SrAlO(BO$_{3}$) [Pccn, no. 56], p-type conduction | r2SCAN + spin-orbit coupling (remark: The holes are so heavy that they may hop rather than move in bands, which the calculation assumes) | 600 K Seebeck coefficient when doped to 1e+18 carriers per cubic centimeter: 800 uV/K | 600 K Seebeck coefficient when doped to 1e+19 carriers per cubic centimeter: 602 uV/K | 600 K Seebeck coefficient when doped to 1e+20 carriers per cubic centimeter: 403 uV/K | 600 K Seebeck coefficient when doped to 1e+21 carriers per cubic centimeter: 202 uV/K
BaAl$_{2}$Te$_{4}$ [Cccm, no. 66], free carriers (electrons) | HSE06 + spin-orbit coupling | 600 K Seebeck coefficient when doped to 1e+18 carriers per cubic centimeter: -436 uV/K | 600 K Seebeck coefficient when doped to 1e+19 carriers per cubic centimeter: -243 uV/K | 600 K Seebeck coefficient when doped to 1e+20 carriers per cubic centimeter: -89 uV/K
BaSn$_{2}$F$_{6}$ [C2/c, no. 15], free carriers (electrons) | r2SCAN + spin-orbit coupling | 600 K Seebeck coefficient when doped to 1e+18 carriers per cubic centimeter: -720 uV/K | 600 K Seebeck coefficient when doped to 1e+19 carriers per cubic centimeter: -521 uV/K | 600 K Seebeck coefficient when doped to 1e+20 carriers per cubic centimeter: -324 uV/K | 600 K Seebeck coefficient when doped to 1e+21 carriers per cubic centimeter: -131 uV/K
CaHAsO4·2H2O [Cc], holes | r2SCAN + spin-orbit coupling (remark: The holes are so heavy that they may hop rather than move in bands, which the calculation assumes) | 600 K Seebeck coefficient when doped to 1e+18 carriers per cubic centimeter: 812 uV/K | 600 K Seebeck coefficient when doped to 1e+19 carriers per cubic centimeter: 613 uV/K | 600 K Seebeck coefficient when doped to 1e+20 carriers per cubic centimeter: 415 uV/K | 600 K Seebeck coefficient when doped to 1e+21 carriers per cubic centimeter: 215 uV/K
BaTiN2 [P4/nmm], holes | r2SCAN + spin-orbit coupling (remark: The undoped crystal's own electrons and holes change the coefficient by 10 μV/K or more up to 10¹⁸ per cm³ at 900 K, and the second set's often at heavier doping and lower temperature too. Those values hang on the gap, and on giving electrons and holes the same relaxation time. r2SCAN usually makes a gap too narrow. HSE06 gives these bands a gap of 1.74 eV) | 600 K Seebeck coefficient when doped to 1e+18 carriers per cubic centimeter: 734 uV/K | 600 K Seebeck coefficient when doped to 1e+19 carriers per cubic centimeter: 537 uV/K | 600 K Seebeck coefficient when doped to 1e+20 carriers per cubic centimeter: 339 uV/K | 600 K Seebeck coefficient when doped to 1e+21 carriers per cubic centimeter: 146 uV/K
VO(PO4) [P4/n], holes | r2SCAN + spin-orbit coupling | 600 K Seebeck coefficient when doped to 1e+18 carriers per cubic centimeter: 707 uV/K | 600 K Seebeck coefficient when doped to 1e+19 carriers per cubic centimeter: 509 uV/K | 600 K Seebeck coefficient when doped to 1e+20 carriers per cubic centimeter: 314 uV/K | 600 K Seebeck coefficient when doped to 1e+21 carriers per cubic centimeter: 142 uV/K
monoclinic silicon diphosphate, p-type conduction | HSE06 + spin-orbit coupling (remark: The holes are so heavy that they may hop rather than move in bands, which the calculation assumes) | 600 K Seebeck coefficient when doped to 1e+18 carriers per cubic centimeter: 768 uV/K | 600 K Seebeck coefficient when doped to 1e+19 carriers per cubic centimeter: 569 uV/K | 600 K Seebeck coefficient when doped to 1e+20 carriers per cubic centimeter: 370 uV/K | 600 K Seebeck coefficient when doped to 1e+21 carriers per cubic centimeter: 164 uV/K
C$_{6}$H$_{8}$BKN$_{4}$ [Cmc2$_{1}$, no. 36], free carriers (electrons) | r2SCAN + spin-orbit coupling | 600 K Seebeck coefficient when doped to 1e+18 carriers per cubic centimeter: -680 uV/K | 600 K Seebeck coefficient when doped to 1e+19 carriers per cubic centimeter: -481 uV/K | 600 K Seebeck coefficient when doped to 1e+20 carriers per cubic centimeter: -285 uV/K | 600 K Seebeck coefficient when doped to 1e+21 carriers per cubic centimeter: -106 uV/K
CuAu-ordered Ga$_{0.5}$Al$_{0.5}$N, free carriers (electrons) | r2SCAN + spin-orbit coupling | 600 K Seebeck coefficient when doped to 1e+18 carriers per cubic centimeter: -415 uV/K | 600 K Seebeck coefficient when doped to 1e+19 carriers per cubic centimeter: -224 uV/K | 600 K Seebeck coefficient when doped to 1e+20 carriers per cubic centimeter: -79 uV/K
K$_{3}$(CO$_{3}$)F [R$\bar{3}$c, no. 167], p-type conduction | HSE06 + spin-orbit coupling (remark: The holes are so heavy that they may hop rather than move in bands, which the calculation assumes) | 600 K Seebeck coefficient when doped to 1e+18 carriers per cubic centimeter: 772 uV/K | 600 K Seebeck coefficient when doped to 1e+19 carriers per cubic centimeter: 574 uV/K | 600 K Seebeck coefficient when doped to 1e+20 carriers per cubic centimeter: 375 uV/K | 600 K Seebeck coefficient when doped to 1e+21 carriers per cubic centimeter: 175 uV/K
In$_{2}$AlF$_{9}$ [P321, no. 150], free carriers (electrons) | HSE06 + spin-orbit coupling | 600 K Seebeck coefficient when doped to 1e+18 carriers per cubic centimeter: -498 uV/K | 600 K Seebeck coefficient when doped to 1e+19 carriers per cubic centimeter: -302 uV/K | 600 K Seebeck coefficient when doped to 1e+20 carriers per cubic centimeter: -127 uV/K
BaPdF$_{4}$ [I4/mcm, no. 140], p-type conduction | r2SCAN + spin-orbit coupling (remark: The undoped crystal's own electrons and holes change the coefficient by 10 μV/K or more up to 10¹⁸ per cm³ at 900 K, and the second set's often at heavier doping and lower temperature too. Those values hang on the gap, and on giving electrons and holes the same relaxation time. r2SCAN usually makes a gap too narrow. HSE06 gives these bands a gap of 3.75 eV; The holes are so heavy that they may hop rather than move in bands, which the calculation assumes) | 600 K Seebeck coefficient when doped to 1e+18 carriers per cubic centimeter: 842 uV/K | 600 K Seebeck coefficient when doped to 1e+19 carriers per cubic centimeter: 643 uV/K | 600 K Seebeck coefficient when doped to 1e+20 carriers per cubic centimeter: 445 uV/K | 600 K Seebeck coefficient when doped to 1e+21 carriers per cubic centimeter: 243 uV/K
Ag$_{3}$In(PO$_{4}$)$_{2}$ [C2/m, no. 12], p-type conduction | r2SCAN + spin-orbit coupling | 600 K Seebeck coefficient when doped to 1e+18 carriers per cubic centimeter: 773 uV/K | 600 K Seebeck coefficient when doped to 1e+19 carriers per cubic centimeter: 575 uV/K | 600 K Seebeck coefficient when doped to 1e+20 carriers per cubic centimeter: 376 uV/K | 600 K Seebeck coefficient when doped to 1e+21 carriers per cubic centimeter: 178 uV/K
Sr$_{2}$Sb$_{2}$O$_{2}$Se$_{3}$ [C2/m, no. 12], p-type conduction | r2SCAN + spin-orbit coupling (remark: The undoped crystal's own electrons and holes change the coefficient by 10 μV/K or more up to 10¹⁸ per cm³ at 900 K, and the second set's often at heavier doping and lower temperature too. Those values hang on the gap, and on giving electrons and holes the same relaxation time. r2SCAN usually makes a gap too narrow. HSE06 gives these bands a gap of 1.12 eV) | 600 K Seebeck coefficient when doped to 1e+18 carriers per cubic centimeter: 516 uV/K | 600 K Seebeck coefficient when doped to 1e+19 carriers per cubic centimeter: 322 uV/K | 600 K Seebeck coefficient when doped to 1e+20 carriers per cubic centimeter: 160 uV/K | 600 K Seebeck coefficient when doped to 1e+21 carriers per cubic centimeter: 61 uV/K
ordered Hf$_{0.875}$Ti$_{0.125}$O$_{2}$ [P1, no. 1], free carriers (electrons) | HSE06 + spin-orbit coupling (remark: The electrons are so heavy that they may hop rather than move in bands, which the calculation assumes) | 600 K Seebeck coefficient when doped to 1e+18 carriers per cubic centimeter: -818 uV/K | 600 K Seebeck coefficient when doped to 1e+19 carriers per cubic centimeter: -620 uV/K | 600 K Seebeck coefficient when doped to 1e+20 carriers per cubic centimeter: -421 uV/K | 600 K Seebeck coefficient when doped to 1e+21 carriers per cubic centimeter: -220 uV/K
ordered Cd$_{0.25}$Zn$_{0.75}$O [Pmn2$_{1}$, no. 31], p-type conduction | HSE06 + spin-orbit coupling | 600 K Seebeck coefficient when doped to 1e+18 carriers per cubic centimeter: 732 uV/K | 600 K Seebeck coefficient when doped to 1e+19 carriers per cubic centimeter: 534 uV/K | 600 K Seebeck coefficient when doped to 1e+20 carriers per cubic centimeter: 339 uV/K | 600 K Seebeck coefficient when doped to 1e+21 carriers per cubic centimeter: 164 uV/K
SrZn$_{2}$O$_{3}$ [Immm, no. 71], free carriers (electrons) | HSE06 + spin-orbit coupling | 600 K Seebeck coefficient when doped to 1e+18 carriers per cubic centimeter: -433 uV/K | 600 K Seebeck coefficient when doped to 1e+19 carriers per cubic centimeter: -240 uV/K | 600 K Seebeck coefficient when doped to 1e+20 carriers per cubic centimeter: -85 uV/K
weberite-type Na$_{2}$ZnAlF$_{7}$, p-type conduction | HSE06 + spin-orbit coupling | 600 K Seebeck coefficient when doped to 1e+18 carriers per cubic centimeter: 735 uV/K | 600 K Seebeck coefficient when doped to 1e+19 carriers per cubic centimeter: 536 uV/K | 600 K Seebeck coefficient when doped to 1e+20 carriers per cubic centimeter: 339 uV/K | 600 K Seebeck coefficient when doped to 1e+21 carriers per cubic centimeter: 147 uV/K
C$_{6}$H$_{12}$O$_{14}$P$_{2}$Zn [P$\bar{1}$, no. 2], free carriers (electrons) | r2SCAN + spin-orbit coupling | 600 K Seebeck coefficient when doped to 1e+18 carriers per cubic centimeter: -729 uV/K | 600 K Seebeck coefficient when doped to 1e+19 carriers per cubic centimeter: -531 uV/K | 600 K Seebeck coefficient when doped to 1e+20 carriers per cubic centimeter: -332 uV/K | 600 K Seebeck coefficient when doped to 1e+21 carriers per cubic centimeter: -125 uV/K
anti-Ruddlesden–Popper Ca$_{4}$As$_{2}$O, p-type conduction | HSE06 + spin-orbit coupling | 600 K Seebeck coefficient when doped to 1e+18 carriers per cubic centimeter: 579 uV/K | 600 K Seebeck coefficient when doped to 1e+19 carriers per cubic centimeter: 382 uV/K | 600 K Seebeck coefficient when doped to 1e+20 carriers per cubic centimeter: 198 uV/K | 600 K Seebeck coefficient when doped to 1e+21 carriers per cubic centimeter: 81 uV/K
Cs2MgFe(CN)6 [Fm-3m], holes | r2SCAN + spin-orbit coupling | 600 K Seebeck coefficient when doped to 1e+18 carriers per cubic centimeter: 814 uV/K | 600 K Seebeck coefficient when doped to 1e+19 carriers per cubic centimeter: 615 uV/K | 600 K Seebeck coefficient when doped to 1e+20 carriers per cubic centimeter: 417 uV/K | 600 K Seebeck coefficient when doped to 1e+21 carriers per cubic centimeter: 218 uV/K
NdAsO4 [I41/a], electrons | HSE06 | 600 K Seebeck coefficient when doped to 1e+18 carriers per cubic centimeter: -689 uV/K | 600 K Seebeck coefficient when doped to 1e+19 carriers per cubic centimeter: -492 uV/K | 600 K Seebeck coefficient when doped to 1e+20 carriers per cubic centimeter: -308 uV/K | 600 K Seebeck coefficient when doped to 1e+21 carriers per cubic centimeter: -145 uV/K
Ba2Sb2O2Se3 [C2/m], holes | HSE06 + spin-orbit coupling | 600 K Seebeck coefficient when doped to 1e+18 carriers per cubic centimeter: 590 uV/K | 600 K Seebeck coefficient when doped to 1e+19 carriers per cubic centimeter: 394 uV/K | 600 K Seebeck coefficient when doped to 1e+20 carriers per cubic centimeter: 210 uV/K | 600 K Seebeck coefficient when doped to 1e+21 carriers per cubic centimeter: 73 uV/K
tantalum nickel sulfide [Cmcm, no. 63], free carriers (electrons) | HSE06 + spin-orbit coupling | 600 K Seebeck coefficient when doped to 1e+18 carriers per cubic centimeter: -46 uV/K | 600 K Seebeck coefficient when doped to 1e+19 carriers per cubic centimeter: -420 uV/K | 600 K Seebeck coefficient when doped to 1e+20 carriers per cubic centimeter: -286 uV/K | 600 K Seebeck coefficient when doped to 1e+21 carriers per cubic centimeter: -87 uV/K